First-principles data

- La2InN (Cmcm): HSE06 calculated band-gap energy 0.00 eV
- Cu3PSe4 (Pmn21), interstitial H: r2SCAN with HSE06 band edges transition level ε(+/−) measured from the VBM 0.38 eV, transition level ε(+/−) measured down from the CBM 0.69 eV
- Zr5MoC2N4 (P-6m2): LDA (remark: doubtful: it includes the strain energy of another functional's geometry) ΔHf -1.38 eV atom⁻¹
- MgNiCo5O12 (P1, No. 1): r2SCAN+U+rVV10 shifted to the HSE06 gap refractive index at 589 nm normal to the ab plane 2.53, n(589 nm) at 28° from the b axis 3.24, n(589 nm) at 58° from the a axis 3.26
- film of Cr5B3 (112) (I4/mcm) on Li3As (10-10) (P6_3/mmc), fit 2: r2SCAN+rVV10 (remark: this method failed a lab check: work of separation) work of separation 2.04 J/m²
- TaNbC (Pnma, No. 62): r2SCAN atomic volume 13.9 Å3/atom
- SrCa3IrO6 (C2): r2SCAN F_vib including zero-point energy at 50 K 55 meV per atom, F_vib including zero-point energy at 100 K 54 meV per atom, F_vib including zero-point energy at 200 K 43 meV per atom, F_vib including zero-point energy at 298 K 25 meV per atom, F_vib including zero-point energy at 600 K -71 meV per atom, F_vib including zero-point energy at 1000 K -254 meV per atom
- Na8CmO6 (P-1, No. 2): r2SCAN mean net atomic charge of Na from Bader analysis 0.83 e, average QTAIM charge on Cm 2.19 e, mean net atomic charge of O from Bader analysis -1.48 e